Computed values

[HISS] O3 Ra4 S1 (C2/m): conventional cell volume (Z = 2) = 433.8 Å³, volume per atom = 27.12 Å³
[DFT-r2SCAN] Bi1 O13 Pb3 Ru4 (Cm): volume of the unit cell = 544.3 Å³, number of formula units Z = 2
[DFT (LDA)] Cu1 Np1 Te2 (P21/c): volume of the unit cell (16 atoms) = 370.5 Å³
[DFT-PBEsol] C3Si5 (Cm): cell volume V (Z = 2) = 214.2 Å³, volume per atom = 13.39 Å³
[DFT-r2SCAN] Ru3 Zn1 Zr8 (P4/mmm): volume of the conventional unit cell (12 atoms) = 233.0 Å³
[DFT-r2SCAN] F6 Na2 Zr1 (Fddd): cell volume = 985.0 Å³, number of atoms in the cell = 72
[r2SCAN+rVV10] Ca2BiNbO6 (R3): cell volume (hexagonal axes) = 414.9 Å³, number of atoms in the cell = 30, volume per atom = 13.83 Å³
[DFT-r2SCAN] MnSiTe3 (P-31m): unit cell volume (10 atoms) = 298.2 Å³